DFT results

epitaxial BaSrO (75% Ba)/Si(100), with 6 added O atoms / r2SCAN+rVV10 (remark: it rests on a soft mode; an idealized interface; not checked against measurements) / relaxed-ion interfacial 1/C: 11.1 m²/F / interface contribution to EOT (relaxed ions): 3.8 Å